Calculated properties

Gd2GeBr2 [P-3m1] by r2SCAN+rVV10 shifted to the HSE06 gap => calculated onset above band gap 0.30 eV, onset of direct absorption at 10 per μm 0.89 eV, direct absorption at 589 nm 19 per μm, efficiency of an ideal solar cell 0.5 μm thick by direct absorption 11.6 %
Y6CrSb2 [P-62m, #189] by r2SCAN+rVV10 => magnetisation 0.035 T, spin polarisation at Fermi level 61 %
rock-salt EuS [Fm-3m] by r²SCAN => net moment 3.50 μB per atom [measured: saturation moment per atom 3.45 μB]
Ba3Hf2MoO9 [P-3m1, #164] by BLYP => density of states within about 0.4 eV of the Fermi level 0.217 states/eV per atom, spin polarisation near the Fermi level 71.68 %, largest spin moment on one atom 1.387 μB
Cd4BeS5 [I-4], interstitial Cd by HSE (remark: further charges may be stable) => transition level above valence band (+2/+1) 2.18 eV, transition level below conduction band (+2/+1) 0.41 eV, transition level above valence band (+1/0) 2.35 eV, transition level below conduction band (+1/0) 0.24 eV
P-3m1 Mg3Nb6O11(0001) on Pn-3m Cu2O(111) by r2SCAN+rVV10 with HSE06 band edges => valence offset (film less substrate) 0.824 eV, conduction offset (film less substrate) 0.0538 eV
Ni3Pt4In [Pmma, #51] by r²SCAN => calculated band gap 0.00 eV
Pb3Si5 [I-42m, #121] by HSE (remark: doubtful) => calculated smallest direct gap 0.254 eV
cadmium(II) sulfide [P63mc, #186], Y_{Cd} center, Wyckoff site 2b, x = 1/3, y = 2/3, z = 0.17 by DD-RSH-CAM => transition level above valence band (+1/0) 2.72 eV, transition level below conduction band (+1/0) 0.03 eV
KAg5Cl6 [C2/m, #12] by r²SCAN => energy above hull 12 meV/atom, cohesive energy 2.81 eV/atom, density 4.84 g/cm³
BaMgZnGa [R3m] by r²SCAN => volume 27.9 Å³ per atom
CsMnUS3 [Cmcm, #63] by r2SCAN+rVV10 => site moments (Mn) 3.85 μB, site moments (U) -2.22 μB
K2Co3V2O8(OH)2 [C2/m, #12] by r2SCAN+U and HSE06 => strongest infrared line 3562 cm-1, strongest infrared line's intensity 2962 km/mol, total infrared intensity 13194 km/mol, highest polar longitudinal frequency 3589 cm-1
Ni2In-type calcium dihydride [P63/mmc, #194] by r²SCAN => elastic constant (C11) 104 GPa, elastic constant (C12) 60.0 GPa, elastic constant (C13) 22.3 GPa, elastic constant (C33) 64.6 GPa, elastic constant (C44) 48.2 GPa
NbMo [Pm-3m, #221] by r²SCAN => states at the Fermi level per eV per atom of its element (Nb 4d) 0.36, states at the Fermi level per eV per atom of its element (Mo 4d) 0.52
high-pressure clinoenstatite (magnesium metasilicate) [C2/c, #15], Si_{i} center by HSE => transition level above valence band (+4/+3) 2.40 eV, transition level below conduction band (+4/+3) 4.24 eV, transition level above valence band (+3/+2) 3.33 eV, transition level below conduction band (+3/+2) 3.31 eV, transition level above valence band (+2/0) 4.31 eV, transition level below conduction band (+2/0) 2.33 eV